Simulation summary

crystal, space group, case, functional, G0W0 quasiparticle band gap including spin-orbit coupling (r2SCAN starting point) [eV], CBM exchange splitting Δex (G₀W₀/r²SCAN + SOC) [eV], r2SCAN+G0W0+SOC separation between the conduction band edge and the lowest unoccupied d state [eV]
rhombohedral Ga2S5V2, #160, start: r²SCAN, spin-polarised G0W0 from r²SCAN (with r²SCAN+U's spin-orbit coupling added), 0.91, 0.00, 1.25